{"compound": "CGeSi3", "space_group": "R3m", "method": "DFT (r2SCAN)", "volume of the unit cell (hexagonal axes, Z = 6) [Å³]": 494.7, "volume per atom [Å³]": 16.49}